DFT results

Compound  Space group  Theory  Remark  E$_{form}$ [eV atom⁻¹]  experiment
NiAu$_{2}$  No. 139  r2SCAN  -  0.08  -
KMnTe$_{2}$  No. 119  r²SCAN+rVV10  -  -0.72  -
Sn$_{4}$PSe$_{3}$  No. 139  r2SCAN  -  -0.27  -
Hf$_{2}$WO$_{7}$  No. 2  r2SCAN  -  -3.17  -
Ag$_{10}$Si$_{3}$S$_{11}$  No. 2  HSE06  -  -0.41  -
TlFe$_{3}$Te$_{3}$  No. 11  r2SCAN  -  -0.13  -
B4P3As  P3m1  optPBE-vdW  doubtful: it includes the strain energy of another functional's geometry  -0.29  -
VMoSSe3  P3m1  HSE06+D3(BJ)  -  -0.88  -
KInI$_{2}$  No. 123  r²SCAN+rVV10  -  -1.08  -
Ba$_{4}$Bi$_{2}$S  No. 139  PBEsol  -  -1.19  -
CsCl3  R-3m  r2SCAN  -  -1.17  -
LiCl·2H$_{2}$O  No. 14  r²SCAN+rVV10  -  -1.35  LiCl(H2O)2 (phase not stated): formation enthalpy = -242.03 kcal/mol (298 K)
KNa2Au3As2  R-3m  HSE06  -  -0.48  -
BaGa2Al2O7  R32  r2SCAN  -  -2.54  -
Sr$_{2}$Ca$_{2}$Zn$_{2}$BiAs$_{3}$  No. 8  r²SCAN+D3(BJ)-ATM  -  -1.10  -
CrP$_{4}$  No. 15  B3LYP  -  -0.22  -
SrAu3Ga  I4mm  MACE-MPA-0 (machine-learned potential)  -  -0.56  -
PdPbS  Pca21  BEEF-vdW  -  -0.32  -
Tl$_{2}$PaCl$_{6}$  No. 14  r²SCAN+rVV10  -  -1.84  -
Li$_{3}$Tl$_{3}$CdI$_{8}$  No. 166  r²SCAN+rVV10  -  -0.95  -
YGa$_{3}$O$_{6}$  No. 14  r2SCAN  -  -2.53  -
RbNa$_{2}$CuO$_{2}$  No. 139  PBEsol  -  -1.11  -
Fe$_{3}$Al$_{2}$Si$_{4}$  No. 63  RPBE  -  -0.38  -
Rb$_{2}$LiLuCl$_{6}$  No. 225  r²SCAN+rVV10  -  -2.47  -